DFT results

At the HSE06 level, K3HP2O6F2 in Cc shows a calculated minimum vertical gap between the valence and conduction bands of 7.03 eV.
According to r²SCAN, Y3SiN in Cmcm has a calculated energy gap of 0.00 eV.
According to r2SCAN+rVV10, P-6m2 NbN(10-10) on R-3m KPrS2(10-14) (remark: this method failed a lab check: work of separation) has a work of separation of 0.76 J/m^2.
According to GGA-PBEsol, YCu4Ga2 in I4/mmm has a softest optical mode frequency at q = 0 (negative if unstable) of 91.23 1/cm, a phonon-limited in-plane resistivity ρ_ab at 300 K of 16.70 μΩ·cm, a phonon-limited electrical resistivity ρ_c at 300 K of 16.36 μΩ·cm, a λ of 0.335 and an electronic MFP λ_e (T = 300 K) of 8.892 nm.
According to r²SCAN, Ca4Pt3Au in P4/mmm has a real permittivity ε′ at 633 nm of -15 and an ε_2 at 633 nm of 17.
According to r²SCAN, HfMn12 in C2 has a ρλ along the worst axis of 65.3 ×10⁻¹⁶ Ω m².
At the r²SCAN level, Sr3EuHf4O12 in Pm shows a magnetization M of 0.35 μ_B/atom.
At the r²SCAN level, CsH3F4 in R-3c shows a formation energy from the elements of -2.08 eV atom⁻¹.
At the SG4 level, ScZr2HgN in P4/mmm shows an elastic stiffness coefficient c33 of 254.7 GPa, an elastic stiffness coefficient c44 of 88.75 GPa, a ν (Hill average) of 0.255, a longitudinal wave velocity of the polycrystalline aggregate of 5.573 km/s, a S-wave velocity of the polycrystalline material of 3.195 km/s and a Debye temperature from elastic constants of 408.0 K.
At the r²SCAN level, Fe8PdGa7Te8O48 in C2 shows an average volume per atom of 10.6 A^3/atom.
At the r²SCAN level, Zr3Pd4Ga4 in Immm shows a zirconium 4d occupation number per atom of 2.9, a normalized first moment of the occupied Zr 4d projected density of states about E_F of -2.18 eV, a palladium 4d occupation number per atom of 9.2, a normalized first moment of the occupied Pd 4d projected density of states about E_F of -3.60 eV, a gallium 4s occupation number per atom of 1.1 and a normalized first moment of the occupied Ga 4s projected density of states about E_F of -6.67 eV.
According to rVV10, a sheet of 1T-TaTe2 in P-3m1 (1 layer) has a cleaving energy of 0.48 J/m^2.
At the r2SCAN with spin–orbit coupling level, scandium(III) telluride in C2/m (remark: The undoped crystal's own electrons and holes change the coefficient by 10 μV/K or more up to 10¹⁹ per cm³ at 300 K, up to 10²⁰ at 600 K and up to 10²⁰ at 900 K, and the second set's often at heavier doping and lower temperature too. Those values, of which some even have their sign reversed, hang on the overlap, and on giving electrons and holes the same relaxation time. r2SCAN can close a real gap. HSE06 gives these bands a gap of 0.22 eV) shows an undoped Seebeck coefficient at 300 K in the density-of-states scattering model of 70 μV K⁻¹, an undoped Seebeck coefficient at 600 K in the density-of-states scattering model of 64 μV K⁻¹ and an undoped Seebeck coefficient at 900 K in the density-of-states scattering model of 58 μV K⁻¹.
At the r²SCAN level, La2AuAl in P21/m shows a plasma frequency ω_p of 2.34 eV, a Fermi-surface rms average of v_F of 3.04 ×10⁵ m/s, a resistivity–mean free path product (ρλ) of 30.5 ×10⁻¹⁶ Ω m², a lowest plasma frequency ω_p of 2.07 eV, a maximum plasma energy ħω_p of 2.66 eV and a best-axis ρλ of 25.1 ×10⁻¹⁶ Ω m².
At the r²SCAN level, Ti2NbPd in P4/mmm shows a hyperbolic bandwidth of 0.00 eV and an average interband contribution to Im(ε) in the 800–2500 nm range of 51.
At the GGA-PBEsol level, Zr2CoNiPb2 in P-4m2 shows a softest optical mode frequency at q = 0 (negative if unstable) of 67.37 1/cm.
According to GGA-PBEsol, BaIrNiCu in R3m has a softest optical mode frequency at q = 0 (negative if unstable) of 49.51 1/cm, a phonon-limited in-plane resistivity ρ_ab at 300 K of 17.31 μΩ·cm, a phonon-limited electrical resistivity ρ_c at 300 K of 65.91 μΩ·cm, a λ of 0.238 and an electronic MFP λ_e (T = 300 K) of 14.89 nm.
According to r²SCAN, PtAu2AgIn2 in R3m (at p = 1.5 GPa) has a unit-cell edge length a of 4.141 Å, a cell parameter along the c axis of 25.37 Å, a calculated density of 12.25 g cm⁻³, a mean nearest-neighbour (NN) spacing of 2.738 Å, a shortest Au–neighbor distance in the first coordination shell of 2.715 Å and a first-shell Au bond distance (max.) of 2.918 Å.
At the r2SCAN+U level, CsPu2Cl6 in C2/m shows a magnetization M of 1.22 μ_B/atom.
According to r²SCAN, La3MgSn12 in P4/mmm has a hyperbolic bandwidth of 0.00 eV and an average interband contribution to Im(ε) in the 800–2500 nm range of 68.
According to HSE06 with spin–orbit coupling, the interface of AlGaP (Al content 50%) with In0.1875Al0.625Ga0.1875P (substrate: AlP(001)) has a conduction band discontinuity ΔE_c (positive if higher in the second layer) of -0.100 eV, a valence band discontinuity ΔE_v (positive if higher in the first layer) of 0.010 eV, a calculated band gap E_g of the first layer of 2.211 eV and a calculated band gap E_g of the second layer of 2.120 eV.
At the r²SCAN level, Sc2Zr8O19 in P-4m2 (remark: signs depend on the cell's orientation) shows a second-order nonlinear coefficient d31 of 0.82 pm/V.
At the HSE06 level, ScMg6Y in P4/mmm shows a softest optical mode frequency at q = 0 (negative if unstable) of 100.4 1/cm.
At the r2SCAN+rVV10 level, PbGeAs4Te8 in Cm shows a formation energy from the elements of -0.05 eV atom⁻¹.